DFT results

Compound & Symmetry & Functional & Result & experiment \\
\hline
Ba$_{4}$SnTeS$_{4}$ & No. 31 & DFT-r2SCAN & computed least direct gap 0.87 eV & - \\
Mg$_{3}$Ga$_{2}$As$_{4}$ & No. 5 & r²SCAN+rVV10 & computed least direct gap 1.32 eV & - \\
dimanganese trioxide & No. 9 & r²SCAN+U & computed least direct gap 0.09 eV & Mn2O3 (ζ, perovskite, P-1): band gap 0.45 eV (direct) \\
K4H3(OH) & Cm & DFT-HSE06 & computed least direct gap 4.89 eV & - \\
TiVCl6 & Pnn2 & DFT-PBE & computed least direct gap 0.11 eV & - \\
Tl$_{2}$ZrSnS$_{4}$ & No. 15 & DFT-HSE06 & computed least direct gap 1.94 eV & - \\
rhodochrosite (manganese(II) carbonate) & No. 167 & DFT-HSE06 & computed least direct gap 5.53 eV & - \\
germanium monotelluride & No. 62 & DFT-HSE06 & computed least direct gap 0.84 eV & - \\
K2Sr(O2)2 & I-42d & DFT-r2SCAN & computed least direct gap 3.14 eV & - \\
CsSc$_{2}$F$_{7}$ & No. 140 & DFT-r2SCAN & computed least direct gap 6.85 eV & - \\
AlRhO$_{3}$ & No. 161 & DFT-r2SCAN & computed least direct gap 2.20 eV & - \\
PbTi$_{2}$O$_{6}$ & No. 136 & HSE06+D3 & computed least direct gap 2.55 eV; density 6.60 g/cm³; energy above competing phases 54 meV/atom & - \\